First-principles data

Q: What does r2SCAN give for tetragonal SrPd2SbAs (space group I4/mmm, #139)?
A: The unit cell volume is 437.8 Å³, the number of atoms in the cell is 20 and the volume per atom is 21.89 Å³.

Q: What does PET-OMat-S (machine-learned potential) give for tetragonal SnPb4S2Te3 (space group I4mm, #107)?
A: The unit cell volume (Z = 2) is 642.4 Å³ and the volume per atom is 32.12 Å³.

Q: What does r2SCAN give for tetragonal TiMnAl (space group P4_122, #91)?
A: The unit cell volume (Z = 4) is 183.2 Å³ and the volume per atom is 15.27 Å³.

Task: estimate the HSE06 result for KBiO2 (space group C2/c).
Answer: unit cell volume 315.4 Å³ and number of atoms in the cell 16

Q: What does r2SCAN give for Mo6RhGa (space group Pm-3)?
A: The unit cell volume is 121.1 Å³ and the number of atoms in the cell is 8.

Task: estimate the r2SCAN result for RuNiSi2 (space group Pmn21).
Answer: unit cell volume 102.0 Å³ and number of atoms in the cell 8

Task: estimate the PBE0 result for ABW-type RbAlSiO4.
Answer: unit cell volume 435.1 Å³ and number of atoms in the cell 28

Task: estimate the PBEsol result for cubic BeSiB (space group F-43m, #216).
Answer: unit cell volume 116.5 Å³ and number of atoms in the cell 12

Q: What does r2SCAN give for cubic CaLaPtAu (space group F-43m, #216)?
A: The unit cell volume (16 atoms) is 382.4 Å³.

Task: estimate the r2SCAN result for IrGeTe4 (space group P-1).
Answer: unit cell volume 159.4 Å³ and number of atoms in the cell 6

Task: estimate the PET-OMat-S (machine-learned potential) result for Hf6AlAs2 (space group P-62m).
Answer: unit cell volume 177.2 Å³ and number of atoms in the cell 9

Task: estimate the r2SCAN+rVV10 result for cubic Ti3Sn (space group Pm-3m, #221).
Answer: unit cell volume 72.96 Å³ and number of formula units Z 1

Task: estimate the PBE result for tetragonal Sr2ZrTiO6 (space group P4/mmm, #123).
Answer: unit cell volume 134.2 Å³ and number of formula units Z 1

Q: What does rVV10 give for monoclinic C5H5FAtN (space group P2_1/m, #11)?
A: The unit cell volume (Z = 2) is 362.1 Å³.

Task: estimate the vdW-DF3-opt2 result for parawollastonite-type cadmium metasilicate.
Answer: unit cell volume (60 atoms) 769.2 Å³

Task: estimate the PBE result for orthorhombic W3Mo2 (space group Fmmm, #69).
Answer: unit cell volume 319.6 Å³, number of formula units Z 4 and volume per atom 15.98 Å³